Computed values

CrNi6Ga (space group P4/mmm) / r2SCAN meta-GGA / saturation magnetic polarisation Js: 0.18 T / spin polarisation P(EF): 79 %
CoRh2Zn (space group P4/mmm) / r2SCAN meta-GGA / saturation magnetic polarisation Js: 0.85 T / spin polarisation P(EF): -75 %
Cl6 Np1 Tl3 (space group P2₁/c, #14) / r2SCAN+U / saturation magnetic polarisation Js: 0.14 T
TaFeNiRu (space group Pmmm) / r2SCAN meta-GGA / saturation magnetic polarisation Js: 0.58 T / spin polarisation P(EF): -54 %
Cu1 Nb2 Ni3 (space group P6₃/mmc, #194) / r2SCAN meta-GGA / saturation magnetic polarisation Js: 0.40 T / spin polarisation P(EF): 4 %
Zr2Fe3Si (space group P63/mmc) / r2SCAN meta-GGA / saturation magnetic polarisation Js: 0.59 T / spin polarisation P(EF): 31 %
Ce1 Fe1 O3 (space group Pnma, #62) / r2SCAN+U / saturation magnetic polarisation Js: 0.19 T
Br6 Cs1 Pu1 Rb2 (space group P2₁/c, #14) / r2SCAN+U / saturation magnetic polarisation Js: 0.14 T
Fe1 Ru4 V5 (space group P4/mmm, #123) / r2SCAN meta-GGA / saturation magnetic polarisation Js: 0.096 T / spin polarisation P(EF): 36 %
C₁₄H₁₈CuN₄O₁₄ (space group P1̄, #2) / r2SCAN+rVV10 / saturation magnetic polarisation Js: 0.025 T
La3 Ni2 O8 Ra1 (space group Amm2, #38) / r2SCAN+U / saturation magnetic polarisation Js: 0.18 T
Te2 W1 Zr6 (space group P6̄2m, #189) / r2SCAN meta-GGA / saturation magnetic polarisation Js: 0.073 T / spin polarisation P(EF): 37 %